Within r2SCAN meta-GGA, Nb₂PbC in P6₃/mmc (using the Nb₂GaC cell parameters) is found to have a density of states within about 0.2 eV of the Fermi level of 0.387 states/eV per atom. Within BLYP, La₂NiAl₄Ge₂ in I4/mmm (+2.4% (100) biaxial strain) is found to have a density of states within about 0.2 eV of the Fermi level of 0.571 states/eV per atom. VNi₃Se₄ in P4̄2m (+2% (001) biaxial strain) was studied in DFT (PBEsol), where its density of states within about 0.2 eV of the Fermi level equals 1.032 states/eV per atom, its energy relative to the unstrained cell equals 3.756 meV/atom and its mean in-plane stress, positive in tension equals 1.571 GPa. A (101̄0) slab of HfTiInN in P3̄m1 (slab thickness = 8.2 Å) was studied in HSE12, where its density of states within about 0.2 eV of the Fermi level equals 0.501 states/eV per atom. Within SOGGA, RuNi₅Cu₂ in P6̄m2 (at 10 gigapascals) is found to have a density of states within about 0.2 eV of the Fermi level of 1.574 states/eV per atom, a spin polarisation near the Fermi level of -61.82 % and a largest spin moment on one atom of 0.619 μB. PtNi₉ in P6̄m2 (FM) was studied in r2SCAN meta-GGA, where its density of states within about 0.2 eV of the Fermi level equals 1.887 states/eV per atom, its spin polarisation near the Fermi level equals -85.32 % and its largest spin moment on one atom equals 0.791 μB. Within WC, ZrTa3 in Fm-3m (on the lattice of TiTa3) is found to have a density of states within about 0.2 eV of the Fermi level of 1.454 states/eV per atom and a mean Fermi velocity of 5.065 10⁵ m/s. Within DFT (PBEsol), VCrB₂ in Amm2 is found to have a density of states within about 0.2 eV of the Fermi level of 0.550 states/eV per atom and a mean Fermi velocity of 3.507 10⁵ m/s. Within MVS, Ba3Ag3AuIn2 in Cm (-1% biaxial strain in the (100) plane) is found to have a density of states within about 0.2 eV of the Fermi level of 0.676 states/eV per atom. Pt₅GeSi₃ in Amm2 (using the Pt₅PdSi₃ cell parameters) was studied in HSE06 hybrid DFT, where its density of states within about 0.2 eV of the Fermi level equals 0.262 states/eV per atom. Within HSE06 hybrid DFT, Fe₇InN₂ in Fm3̄m (-0.75% (001) biaxial strain) is found to have a density of states within about 0.2 eV of the Fermi level of 0.255 states/eV per atom, a spin polarisation near the Fermi level of -37.73 % and a largest spin moment on one atom of 3.148 μB. Hf₄PdCu in P4/mmm was studied in DFT (PBEsol), where its density of states within about 0.2 eV of the Fermi level equals 0.579 states/eV per atom, its shear modulus (Hill average) equals 54.55 GPa, its Young's modulus (Hill average) equals 144.7 GPa, its elastic constant C11 equals 223.2 GPa, its elastic constant C12 equals 72.62 GPa and its elastic constant C13 equals 124.5 GPa.